DFT results

Q: What does DFT-r2SCAN give for Zn$_{3}$Fe$_{5}$ (Cmmm)?
A: The absorption cross section per unit volume of a small sphere in water from 400 to 700 nm is 19 μm²/μm³ and the absorption cross section per unit volume of a small sphere in water from 700 to 1350 nm is 4.7 μm²/μm³.

Task: estimate the DFT-HSE06 result for an yttrium–gallium defect pair (Y$_{\mathrm{Zr}}$–Ga$_{\mathrm{Hf}}$) in ordered Hf$_{0.5}$Zr$_{0.5}$O$_{2}$ (Pc) (ordered alloy) (remark: Ga_Hf–Y_Zr(-4) can rearrange into a lower defect; some electrons of Ga_Hf–Y_Zr(-4) may be the host's own; the host may rearrange around Ga_Hf–Y_Zr(-4)).
Answer: net magnetic moment of the defect with charge -4 0 μ_B

Q: What does r2SCAN+D3(BJ) give for Sn$_{3}$Zr$_{2}$S$_{5}$Se$_{5}$ (Cm)?
A: The a-axis lattice constant is 32.63 angstrom, the lattice parameter b is 3.736 angstrom, the c-axis lattice parameter is 6.093 angstrom, the ρ is 4.892 g cm⁻³, the average distance from each atom to its closest neighbor is 2.604 angstrom and the conventional unit cell angle β is 91.25 degrees.

Q: What does r2SCAN-L give for Zr$_{2}$ScN$_{2}$ (Immm)?
A: The calculated E$_{g}$ is 0.0 eV.